compound	symmetry	case	experiment	functional	remark	result
Li2SrV2O7	I4/mmm, no. 139	-	-	r2SCAN	-	calculated density 4.32 g cm⁻³; formation energy with respect to competing phases 147 meV/atom; cohesive energy (E_coh) 5.47 eV/atom
ordered TaSe0.5S2.5	P21/m, no. 11	-	-	vdW-DF3-opt2	-	calculated density 6.49 g cm⁻³; formation energy with respect to competing phases 18 meV/atom; N(EF) 0.10 per eV per atom
Na2LiF3	Immm, no. 71	-	-	PBEsol	-	calculated density 2.763 g cm⁻³; ⟨dNN⟩ 2.157 Å; lattice parameter a 3.106 Å; lattice constant b 4.510 Å; c 9.431 Å; average distance from Li to its 6 nearest neighbors 2.152 Å
cubic aluminium phosphide	-	-1.2% biaxial strain in the (001) plane	unstrained AlP (sphalerite, F-43m): density 2.36 g/cm³ (X-ray density)	PBEsol	-	calculated density 2.384 g cm⁻³; ⟨dNN⟩ 2.358 Å; shortest P–neighbor distance in the first coordination shell 2.358 Å; maximum first-shell P–neighbour separation r_max 2.358 Å; strain component in the direction normal to (001) 1.218 %
NaLi2NbO4	P21/m	-	-	r2SCAN	-	calculated density 3.16 g cm⁻³; formation energy with respect to competing phases 41 meV/atom; cohesive energy (E_coh) 5.28 eV/atom
Nd2Fe14Co3C3	R-3m, no. 166	-	-	r2SCAN	-	calculated density 7.58 g cm⁻³; formation energy with respect to competing phases 112 meV/atom; N(EF) 0.55 per eV per atom
Co2S3 (cobalt sesquisulfide)	C2/m, no. 12	-	Co2S3 (cubic): density 4.8 g/cm³ (298 K)	r2SCAN	-	calculated density 4.67 g cm⁻³; formation energy with respect to competing phases 138 meV/atom; cohesive energy (E_coh) 4.04 eV/atom; N(EF) 0.31 per eV per atom
α-titanium nitride iodide	Pmmn, no. 59	-	-	r2SCAN+rVV10	-	calculated density 5.02 g cm⁻³; cohesive energy (E_coh) 5.11 eV/atom
BaLaMnO4	P4/nmm, no. 129	-	-	r2SCAN+U+rVV10	-	calculated density 6.53 g cm⁻³; formation energy with respect to competing phases 15 meV/atom; N(EF) 0.14 per eV per atom
Rb2CaMgF6	Fm-3m, no. 225	-	-	PBE	-	calculated density 3.62 g cm⁻³; formation energy with respect to competing phases -9 meV/atom; cohesive energy (E_coh) 4.54 eV/atom
Zr2VO5(PO4)	Aem2, no. 39	-	-	r2SCAN	-	calculated density 3.73 g cm⁻³; formation energy with respect to competing phases 8 meV/atom; cohesive energy (E_coh) 6.54 eV/atom
Na2ZrF6 (disodium hexafluorozirconate)	Fddd, no. 70	-	-	r2SCAN	-	calculated density 3.39 g cm⁻³; formation energy with respect to competing phases 33 meV/atom; cohesive energy (E_coh) 5.07 eV/atom
Sc3NiSi3	C2/m, no. 12	-	-	r2SCAN	-	calculated density 3.95 g cm⁻³; formation energy with respect to competing phases -3 meV/atom; cohesive energy (E_coh) 5.28 eV/atom; N(EF) 0.47 per eV per atom
Sc3PtAu2In3	P-62m	no spin	-	r2SCAN	-	calculated density 9.85 g cm⁻³; cohesive energy (E_coh) 4.38 eV/atom; N(EF) 0.38 per eV per atom
Al2Cr2S5	R-3m, no. 166	-	-	r2SCAN	-	calculated density 3.00 g cm⁻³; formation energy with respect to competing phases 33 meV/atom; cohesive energy (E_coh) 4.28 eV/atom; N(EF) 0.15 per eV per atom
η-molybdenum monocarbide	-	-	MoC (phase not stated): density 8.5 g/cm³ (pycnometry)	r2SCAN	-	calculated density 8.67 g cm⁻³; formation energy with respect to competing phases 258 meV/atom; cohesive energy (E_coh) 6.52 eV/atom; N(EF) 0.36 per eV per atom
Hf8Pd7BeSn8	F-43m, no. 216	-	-	r2SCAN	-	calculated density 10.39 g cm⁻³; formation energy with respect to competing phases 81 meV/atom; cohesive energy (E_coh) 5.20 eV/atom; N(EF) 0.42 per eV per atom
NaGaO2 (sodium gallate)	R-3m, no. 166	-	NaGaO2 (β-NaFeO2 type, Pna21): density 3.91 g/cm³	r2SCAN	-	calculated density 5.07 g cm⁻³; formation energy with respect to competing phases 8 meV/atom; cohesive energy (E_coh) 4.43 eV/atom
NaIn5Se5S3	Cm	-	-	r2SCAN+rVV10	-	calculated density 4.52 g cm⁻³; formation energy with respect to competing phases 49 meV/atom; cohesive energy (E_coh) 3.42 eV/atom
Li5CuS3	P4/nmm, no. 129	-	-	r2SCAN	-	calculated density 2.39 g cm⁻³; formation energy with respect to competing phases 20 meV/atom; cohesive energy (E_coh) 3.57 eV/atom
K2(HTeO3)2·H2O	P21, no. 4	no spin	-	r2SCAN+rVV10	-	calculated density 3.55 g cm⁻³; cohesive energy (E_coh) 3.71 eV/atom
Mg2PtSi	P63/mmc	-	-	PBE	-	calculated density 6.34 g cm⁻³; formation energy with respect to competing phases 169 meV/atom; cohesive energy (E_coh) 3.72 eV/atom; N(EF) 0.35 per eV per atom
B2 MgAg	Pm-3m, no. 221	+1.5% biaxial strain in the (001) plane	unstrained MgAg (beta', Pm-3m): density 6.111 g/cm³ (single crystal, 77 K)	PBEsol	doubtful: the k-mesh, or the interpolation on it, may be too coarse	calculated density 6.139 g cm⁻³; ⟨dNN⟩ 2.854 Å; shortest Mg–neighbor distance in the first coordination shell 2.854 Å; maximum first-shell Mg–neighbour separation r_max 2.854 Å; strain component in the direction normal to (001) -2.039 %
Li4SnS4	C2	-	Li4SnS4 (orthorhombic, Pnma): density 2.552 g/cm³ (X-ray density)	PBEsol	-	calculated density 2.55 g cm⁻³
PbF3	R-3, no. 148	-	-	r2SCAN+rVV10	-	calculated density 6.47 g cm⁻³; cohesive energy (E_coh) 3.74 eV/atom
Cr3ReN	P4/mmm	-	-	r2SCAN	-	calculated density 10.32 g cm⁻³; formation energy with respect to competing phases 82 meV/atom; cohesive energy (E_coh) 4.82 eV/atom; N(EF) 0.44 per eV per atom
NaGaPb2	P2/m	-	-	r2SCAN	-	calculated density 7.92 g cm⁻³; cohesive energy (E_coh) 2.41 eV/atom; N(EF) 0.404 per eV per atom
Lu2Pd2Sn	P4/mbm, no. 127	-	-	r2SCAN	-	calculated density 10.91 g cm⁻³; formation energy with respect to competing phases -8 meV/atom; cohesive energy (E_coh) 4.96 eV/atom; N(EF) 0.49 per eV per atom
Rb5AgSe3	P63/mmc	-	-	r2SCAN	-	calculated density 3.26 g cm⁻³; formation energy with respect to competing phases 39 meV/atom; cohesive energy (E_coh) 2.66 eV/atom
La3Ni4Si4	I4mm, no. 107	-	-	r2SCAN	-	calculated density 6.28 g cm⁻³; formation energy with respect to competing phases 65 meV/atom; cohesive energy (E_coh) 5.17 eV/atom; N(EF) 0.55 per eV per atom
MgTlH3	Pm-3m, no. 221	-	-	r2SCAN	-	calculated density 5.94 g cm⁻³; formation energy with respect to competing phases 176 meV/atom; cohesive energy (E_coh) 2.14 eV/atom
TlCaF3	Pnma	-	-	r2SCAN	-	calculated density 5.77 g cm⁻³; formation energy with respect to competing phases 33 meV/atom; cohesive energy (E_coh) 4.61 eV/atom